{"formula": "ordered Sn0.25Ge0.75S0.5Se1.5", "sg": "Pm, No. 6", "xc": "rVV10", "conventional cell volume [Å³]": 283.6, "number of atoms in the cell": 12, "volume per atom [Å³]": 23.63}
{"formula": "MoPt2Au2", "sg": "P-3m1, No. 164", "xc": "MACE-MPA-0 (machine-learned potential)", "volume of the conventional unit cell [Å³]": 82.61, "number of formula units Z": 1, "volume per atom [Å³]": 16.52}
{"formula": "Sr2Ga3", "sg": "Cmcm", "xc": "r²SCAN", "cell volume V (20 atoms) [Å³]": 557.8}
{"formula": "PrPd2Sb2", "sg": "I4/mmm", "xc": "GGA-PBE", "unit cell volume (10 atoms) [Å³]": 232.2}
{"formula": "Ni3B (trinickel boride)", "sg": "I-42m, No. 121", "xc": "MACE-MPA-0 (machine-learned potential)", "volume of the conventional unit cell [Å³]": 298.5, "number of formula units Z": 8}
{"formula": "B2 CoGa", "xc": "GGA-PBE", "volume of the conventional unit cell (2 atoms) [Å³]": 23.94}
{"formula": "Ti3Ag2", "sg": "I4/mmm, No. 139", "xc": "HSE06", "unit-cell volume [Å³]": 170.3, "number of formula units Z": 2}
{"formula": "Zn6PAs3", "sg": "R-3m, No. 166", "xc": "GGA-PBEsol", "unit-cell volume (hexagonal axes) [Å³]": 579.5, "number of formula units Z": 3}
{"formula": "ordered Sr0.5Ca0.5SnO3", "sg": "Imm2, No. 44", "xc": "rigid-ion Morse (force field)", "conventional cell volume (20 atoms) [Å³]": 258.7, "volume per atom [Å³]": 12.93}
{"formula": "Sr2AlAsO6", "sg": "Fm-3m, No. 225", "xc": "GGA-PBEsol", "conventional cell volume [Å³]": 427.9, "number of formula units Z": 4}
{"formula": "BaMnRuO6", "sg": "P312, No. 149", "xc": "r2SCAN+U", "volume of the conventional unit cell (9 atoms) [Å³]": 128.4, "volume per atom [Å³]": 14.27}
{"formula": "TiBr2 (titanium(II) bromide)", "sg": "Fm-3m, No. 225", "xc": "PET-OMat-S (machine-learned potential)", "cell volume [Å³]": 297.6, "number of atoms in the cell": 12, "volume per atom [Å³]": 24.80}
{"formula": "γ-VH2", "sg": "Fm-3m", "xc": "PW91", "unit cell volume [Å³]": 74.46, "number of formula units Z": 4}
{"formula": "TaCo8", "sg": "I4/mmm, No. 139", "xc": "EAM (force field)", "cell volume V [Å³]": 211.8, "number of formula units Z": 2}
{"formula": "AgCu2AsSe4", "sg": "Fmm2, No. 42", "xc": "r2SCAN+D3(BJ)-ATM", "unit cell volume (32 atoms) [Å³]": 718.3}
{"formula": "RuNiCu2Al4", "sg": "Pmmm", "xc": "MS2", "cell volume V (Z = 1) [Å³]": 101.0}
{"formula": "Li7Sb", "sg": "P-6m2, No. 187", "xc": "r²SCAN", "cell volume V [Å³]": 152.5, "number of atoms in the cell": 8}
{"formula": "Ca2SrI6", "sg": "P-62m, No. 189", "xc": "Hartree-Fock", "remark": "doubtful: it relaxed to a cell whose proportions differ from the given one's by over 8%", "conventional cell volume [Å³]": 393.5, "number of atoms in the cell": 9}
{"formula": "Si2GeC", "sg": "P-4m2", "xc": "TM", "unit cell volume [Å³]": 59.09, "number of atoms in the cell": 4}
{"formula": "SrScSbTe", "sg": "P4/mmm, No. 123", "xc": "r2SCAN+rVV10", "unit cell volume [Å³]": 123.1, "number of formula units Z": 1, "volume per atom [Å³]": 30.77}
{"formula": "BaTiSi3O9", "sg": "P-6c2", "xc": "revPBE", "volume of the unit cell [Å³]": 393.7, "number of formula units Z": 2}
{"formula": "Na3MgAs", "sg": "P4/nmm, No. 129", "xc": "r²SCAN", "unit-cell volume [Å³]": 584.0, "number of atoms in the cell": 20}
{"formula": "Hf2Sn3S6Se4", "sg": "P3m1, No. 156", "xc": "PET-MAD-S 1.6+D3(BJ) (machine-learned potential)", "cell volume V [Å³]": 358.2, "number of atoms in the cell": 15}
{"formula": "body-centered cubic barium metal", "xc": "r2SCAN+D3", "unit cell volume [Å³]": 126.4, "number of atoms in the cell": 2, "volume per atom [Å³]": 63.20}